Calculated properties

* Bi2FeInO6 (R3, no. 146): r2SCAN+U shear modulus 35.8 GPa, Young's modulus 96.0 GPa, Poisson ratio 0.34, density 8.39 g/cm³, hydrostatic bulk modulus 94.5 GPa, universal anisotropy index 2.4
* LaY3B24 (P4/mmm, no. 123): DFT (r2SCAN) shear modulus 97.7 GPa, Young's modulus 248 GPa, Poisson ratio 0.27, density 3.99 g/cm³, hydrostatic bulk modulus 179 GPa, universal anisotropy index 3.3
* AgCuMgF6 (P-31c, no. 163): DFT (r2SCAN) shear modulus 20.2 GPa, Young's modulus 55.0 GPa, Poisson ratio 0.36, density 4.50 g/cm³, hydrostatic bulk modulus 61.7 GPa, universal anisotropy index 0.64
* Ti3Rh2Au3 (P-62m, no. 189): DFT (r2SCAN) shear modulus 66.4 GPa, Young's modulus 177 GPa, Poisson ratio 0.33, density 12.1 g/cm³, hydrostatic bulk modulus 173 GPa, universal anisotropy index 0.10